DFT results

## ScCrB3 (space group Cmcm, No. 63)
DFT-r2SCAN results
bulk modulus: 180 GPa

## LiMnFeF6 (space group P321)
r²SCAN+U results
bulk modulus: 70 GPa